Ca2Rh4SnSb3 (space group P-4m2) by r2SCAN -> volume of the conventional unit cell 210.8 Å³, number of atoms in the cell 10
tungsten monophosphide (space group I41md) by PBEsol -> volume of the conventional unit cell (Z = 4) 114.5 Å³
Ga4B2N3Sb3 (space group Cm) by r2SCAN -> volume of the conventional unit cell 405.7 Å³, number of atoms in the cell 24
Ga3Te2 (space group C2/m) by HSE06 -> volume of the conventional unit cell 250.9 Å³, number of formula units Z 2
CaMg15SnSi7O32 (space group Cm) by r2SCAN0 -> volume of the conventional unit cell 1088 Å³, number of atoms in the cell 112, volume per atom 9.710 Å³
YNiZnSi2 (space group I-4m2) by HSE06 -> volume of the conventional unit cell (10 atoms) 157.1 Å³, volume per atom 15.71 Å³
Ti2Ir3Pt3B2 (space group P4mm) by PBE -> volume of the conventional unit cell (10 atoms) 146.8 Å³, volume per atom 14.68 Å³
HgMg7S6Se2 (space group P3m1) by PET-OMat-S (machine-learned potential) -> volume of the conventional unit cell 392.1 Å³, number of formula units Z 1
SrMgCl4 (space group I41/a) by r2SCAN+rVV10 -> volume of the conventional unit cell 615.6 Å³, number of atoms in the cell 24
Ba3Mn2Sb2F4 (space group I4/mmm) by PBE -> volume of the conventional unit cell 513.3 Å³, number of atoms in the cell 22, volume per atom 23.33 Å³
KTiHF6 (space group P1) by r2SCAN -> volume of the conventional unit cell 129.9 Å³, number of atoms in the cell 9
iridium diphosphide (space group Fdd2) by r2SCAN -> volume of the conventional unit cell (48 atoms) 735.8 Å³, volume per atom 15.33 Å³